First-principles data

Task: estimate the DFT (r2SCAN) result for B1 La1 N1 Rh1 [P4/nmm].
Answer: hull distance 0.0 meV atom⁻¹, cohesive energy 6.34 eV per atom, density of states at the Fermi level 0.20 per eV per atom, band value of the electronic specific heat coefficient 1.92 mJ/(mol K²) and crystal density 7.87 g cm⁻³

Q: What does PBEsol+DMFT give for Ta3TiN2 [P3m1]?
A: The Sommerfeld coefficient is 6.030 mJ/(mol K²).

Q: What does DFT (r2SCAN) give for B1 Co6 Zr2 [Fm-3m]?
A: The hull distance is 87 meV atom⁻¹, the cohesive energy is 5.35 eV per atom, the density of states at the Fermi level is 0.36 per eV per atom, the band value of the electronic specific heat coefficient is 7.56 mJ/(mol K²) and the crystal density is 8.54 g cm⁻³.

Q: What does DFT (r2SCAN) give for Au5 Ba1 [P6/mmm]?
A: The hull distance is 0.0 meV atom⁻¹, the cohesive energy is 3.68 eV per atom, the density of states at the Fermi level is 0.48 per eV per atom, the band value of the electronic specific heat coefficient is 6.84 mJ/(mol K²), the crystal density is 13.96 g cm⁻³ and the formation enthalpy with spin-orbit coupling is -0.492 eV per atom.

Q: What does r²SCAN, harmonic, at constant volume give for Al1 As1 Ga2 Se3 [P1] (element: Se)?
A: The CV(298 K) from r2SCAN harmonic phonons is 161.7 J/(mol K).

Q: What does DFT (r2SCAN) give for SrAu2In2 [I4/mmm]?
A: The hull distance is 16 meV atom⁻¹, the cohesive energy is 3.31 eV per atom, the density of states at the Fermi level is 0.48 per eV per atom, the band value of the electronic specific heat coefficient is 5.65 mJ/(mol K²), the crystal density is 9.50 g cm⁻³ and the formation enthalpy with spin-orbit coupling is -0.640 eV per atom.

Task: estimate the r²SCAN+U result for C2 Cr1 Cs1 O6 [R-3].
Answer: heat capacity at constant volume (50 K) 33 J/(mol K), heat capacity at constant volume (100 K) 72 J/(mol K), heat capacity at constant volume (200 K) 123 J/(mol K), heat capacity at constant volume (298 K) 154 J/(mol K), heat capacity at constant volume (600 K) 206 J/(mol K) and heat capacity at constant volume (1000 K) 230 J/(mol K)

Task: estimate the DFT (r2SCAN) result for Ca1 Ce1 H5 [I41md].
Answer: hull distance 17 meV atom⁻¹, cohesive energy 3.18 eV per atom, density of states at the Fermi level 0.15 per eV per atom, band value of the electronic specific heat coefficient 2.52 mJ/(mol K²) and crystal density 3.84 g cm⁻³

Task: estimate the a learned potential, harmonic, on a structure that the potential relaxed and DFT didn't result for Al2 As1 Bi3 Ga1 In1 [Cm].
Answer: edge ratio ν_high/ν_low of the lowest-lying vibrational band gap predicted by an ML potential (1 for a gapless spectrum) 1.1, MLIP zero-point energy E_ZPE 28.2 meV atom⁻¹ and S_vib (298 K, MLIP) 319.2 J/(mol K)

Task: estimate the DFT (r2SCAN) result for In2(HPO3)3 [P63/m].
Answer: lattice vibrational entropy at 50 K 32 J/(mol K), lattice vibrational entropy at 100 K 90 J/(mol K), lattice vibrational entropy at 200 K 199 J/(mol K), lattice vibrational entropy at 298 K 287 J/(mol K), lattice vibrational entropy at 600 K 495 J/(mol K) and lattice vibrational entropy at 1000 K 680 J/(mol K)

Q: What does DFT (PBEsol) give for SnN2 [Pa-3]?
A: The wavenumber of the lowest-lying optical phonon at the Brillouin zone centre (negative if imaginary) is 144.9 cm^-1, the mean coefficient of linear thermal expansion at T = 300 K is 5.663 10⁻⁶/K, the overall Grueneisen parameter (T = 300 K) is 1.283, the heat capacity at constant pressure (300 K) is 51.90 J/(mol K) and the entropy at 298.15 K is 45.93 J/(mol K).

Task: estimate the DFT (r2SCAN) result for As1 Pd8 Sb2 [C2/m].
Answer: hull distance 26 meV atom⁻¹, cohesive energy 4.11 eV per atom, density of states at the Fermi level 0.30 per eV per atom, band value of the electronic specific heat coefficient 7.8 mJ/(mol K²), crystal density 10.72 g cm⁻³ and formation enthalpy with spin-orbit coupling -0.393 eV per atom

Q: What does DFT (r2SCAN) give for Ir2 P2 Sr1 [P3221]?
A: The heat capacity at constant volume (50 K) is 31.5 J/(mol K), the heat capacity at constant volume (100 K) is 65.5 J/(mol K), the heat capacity at constant volume (200 K) is 98.5 J/(mol K), the heat capacity at constant volume (298 K) is 110.5 J/(mol K), the heat capacity at constant volume (600 K) is 121.0 J/(mol K) and the heat capacity at constant volume (1000 K) is 123.5 J/(mol K).

Q: What does PBEsol+DMFT give for a (100)-oriented film of C1 Ca1 Fe1 (≈12-Å-thick layer with the outermost Ca substituted by Cd, indices in the ordered crystal's lattice basis)?
A: The Sommerfeld coefficient is 3.942 mJ/(mol K²).

Q: What does PBEsol+DMFT give for Ge2 Si4 Ti2 V1 [C222]?
A: The Sommerfeld coefficient is 8.352 mJ/(mol K²).

Task: estimate the PBEsol+DMFT result for the (001) surface of W2Mo [Cmcm] (11.1 Å film).
Answer: Sommerfeld coefficient 4.986 mJ/(mol K²)

Task: estimate the r²SCAN+rVV10 result for Ac1 La1 Sb4 Th2 [P2/m].
Answer: hull distance 3 meV atom⁻¹, cohesive energy 5.30 eV per atom, density of states at the Fermi level 0.47 per eV per atom, band value of the electronic specific heat coefficient 8.80 mJ/(mol K²), crystal density 8.00 g cm⁻³ and formation enthalpy with spin-orbit coupling -1.310 eV per atom

Task: estimate the DFT (r2SCAN) result for N1 Pt1 Ta3 [P21/m].
Answer: hull distance 96 meV atom⁻¹, cohesive energy 7.67 eV per atom, density of states at the Fermi level 0.54 per eV per atom, band value of the electronic specific heat coefficient 6.35 mJ/(mol K²), crystal density 17.12 g cm⁻³ and formation enthalpy with spin-orbit coupling -0.802 eV per atom

Task: estimate the r²SCAN+rVV10 result for AuAlTe2 [Ibam].
Answer: heat capacity at constant volume (50 K) 47.2 J/(mol K), heat capacity at constant volume (100 K) 70.4 J/(mol K), heat capacity at constant volume (200 K) 88.8 J/(mol K), heat capacity at constant volume (298 K) 94.4 J/(mol K), heat capacity at constant volume (600 K) 98.4 J/(mol K) and heat capacity at constant volume (1000 K) 99.2 J/(mol K)

Task: estimate the PBEsol+DMFT result for Pt1 V4 [R-3m].
Answer: Sommerfeld coefficient 14.690 mJ/(mol K²)

Q: What does DFT (r2SCAN) give for ScHfPSe [R3m]?
A: The hull distance is 101 meV atom⁻¹, the cohesive energy is 5.64 eV per atom, the density of states at the Fermi level is 0.20 per eV per atom, the band value of the electronic specific heat coefficient is 1.92 mJ/(mol K²), the crystal density is 7.16 g cm⁻³ and the formation enthalpy with spin-orbit coupling is -1.560 eV per atom.

Task: estimate the r²SCAN+rVV10 result for Cl6 Cs2 Zr1 [Fm-3m].
Answer: lattice vibrational entropy at 50 K 71.1 J/(mol K), lattice vibrational entropy at 100 K 162.9 J/(mol K), lattice vibrational entropy at 200 K 289.8 J/(mol K), lattice vibrational entropy at 298 K 372.6 J/(mol K), lattice vibrational entropy at 600 K 525.6 J/(mol K) and lattice vibrational entropy at 1000 K 639.0 J/(mol K)

Q: What does DFT (r2SCAN) give for ScGa2 [I41/amd]?
A: The hull distance is 60 meV atom⁻¹, the cohesive energy is 3.80 eV per atom, the density of states at the Fermi level is 0.52 per eV per atom, the band value of the electronic specific heat coefficient is 3.72 mJ/(mol K²) and the crystal density is 5.76 g cm⁻³.

Q: What does PBEsol+DMFT give for ScTiPd [P-62m]?
A: The Sommerfeld coefficient is 6.357 mJ/(mol K²).

Q: What does DFT (r2SCAN) give for TaRuRhPd [Pmmm]?
A: The hull distance is 50 meV atom⁻¹, the cohesive energy is 6.36 eV per atom, the density of states at the Fermi level is 0.64 per eV per atom, the band value of the electronic specific heat coefficient is 6.00 mJ/(mol K²), the crystal density is 13.93 g cm⁻³ and the formation enthalpy with spin-orbit coupling is -0.417 eV per atom.

Task: estimate the DFT (r2SCAN) result for Ba1 Cl1 H1 [P4/nmm].
Answer: heat capacity at constant volume (50 K) 23.7 J/(mol K), heat capacity at constant volume (100 K) 40.2 J/(mol K), heat capacity at constant volume (200 K) 49.8 J/(mol K), heat capacity at constant volume (298 K) 57.0 J/(mol K), heat capacity at constant volume (600 K) 68.1 J/(mol K) and heat capacity at constant volume (1000 K) 72.0 J/(mol K)

Q: What does DFT (r2SCAN) give for Mn3 Si1 Zr2 [P63/mmc]?
A: The hull distance is 68 meV atom⁻¹, the cohesive energy is 4.69 eV per atom, the density of states at the Fermi level is 0.62 per eV per atom, the band value of the electronic specific heat coefficient is 8.82 mJ/(mol K²) and the crystal density is 6.39 g cm⁻³.

Q: What does DFT (r2SCAN) give for Al1 Sb3 V2 [P-4m2]?
A: The hull distance is 169 meV atom⁻¹, the cohesive energy is 3.53 eV per atom, the density of states at the Fermi level is 0.22 per eV per atom, the band value of the electronic specific heat coefficient is 3.12 mJ/(mol K²), the crystal density is 7.30 g cm⁻³ and the formation enthalpy with spin-orbit coupling is -0.102 eV per atom.

Q: What does DFT (r2SCAN) give for InAl3P4 [P-43m]?
A: The mean atomic volume Vat (T = 300 K) is 21.86 Å³ per atom, the theoretical density at a temperature of 300 K is 3.04 g cm⁻³, the static bulk modulus B0 is 85 GPa, the bulk modulus K at T = 0 K is 83 GPa, the bulk modulus K at T = 300 K is 83 GPa and the heat capacity Cp at 300 K is 168.8 J/(mol K).

Task: estimate the DFT (r2SCAN) result for Ca1 Pd5 Y4 [P4/mmm].
Answer: hull distance 17 meV atom⁻¹, cohesive energy 4.76 eV per atom, density of states at the Fermi level 0.56 per eV per atom, band value of the electronic specific heat coefficient 13.3 mJ/(mol K²) and crystal density 7.15 g cm⁻³

Task: estimate the DFT (r2SCAN) result for Rh2ZnB [Cmcm].
Answer: hull distance 0.0 meV atom⁻¹, cohesive energy 5.12 eV per atom, density of states at the Fermi level 0.34 per eV per atom, band value of the electronic specific heat coefficient 3.24 mJ/(mol K²) and crystal density 9.90 g cm⁻³

Q: What does r²SCAN+rVV10 give for AgCu2AsTe4 [I-42m]?
A: The heat capacity at constant volume (50 K) is 92.0 J/(mol K), the heat capacity at constant volume (100 K) is 152.8 J/(mol K), the heat capacity at constant volume (200 K) is 185.6 J/(mol K), the heat capacity at constant volume (298 K) is 192.8 J/(mol K), the heat capacity at constant volume (600 K) is 197.6 J/(mol K) and the heat capacity at constant volume (1000 K) is 199.2 J/(mol K).